Compound, Symmetry, Theory, Result
MgCd2HgS4, I-42m, r2SCAN, cell volume V 396.9 Å³; number of atoms in the cell 16
Mg2SrO3, P-3m1, mBEEF, cell volume V 70.36 Å³; number of atoms in the cell 6
In2ZrCl6, P-3m1, TM, cell volume V (Z = 1) 237.8 Å³; volume per atom 26.42 Å³
ScSeO, Cmce, PBEsol, cell volume V (24 atoms) 362.8 Å³; volume per atom 15.12 Å³
tetragonal lithium indate, -, HSE06, cell volume V (16 atoms) 174.9 Å³
La4FeSb2Se10, Pbcm, LDA, cell volume V 1599 Å³; number of formula units Z 4
KBe2P2, I4/mmm, r2SCAN, cell volume V 174.8 Å³; number of atoms in the cell 10
HgCoO2, Pna21, PBE+U, cell volume V (Z = 4) 239.8 Å³